DFT results

compound  space group  method  result
cubic V-Cu compound V7Cu  Im-3m  r2SCAN-L  volume of the unit cell 210.0 Å³; number of formula units Z 2
PdNi3Ge2Si2  Pm  SevenNet-l3i5 (machine-learned potential)  volume of the unit cell 109.5 Å³; number of formula units Z 1
rhombohedral ZnBeSeTe  R3m  MACE-MPA-0 (machine-learned potential)  volume of the unit cell (hexagonal axes, 12 atoms) 279.1 Å³
tetragonal CuAgAsO4  I-4  r2SCAN  volume of the unit cell 189.2 Å³; number of atoms in the cell 14